Simulation summary

Cu2Au6Al in C2/m, No. 12 was studied in DFT (r2SCAN), where its energy above the convex hull equals 23 meV/atom, its energy of cohesion equals 3.67 eV per atom, its total density of states (TDOS) at EF equals 0.27 per eV per atom, its γ_bare equals 5.76 mJ/(mol K²), its D_calc equals 15.49 g/cm3 and its formation energy with SOC equals -0.140 eV per atom.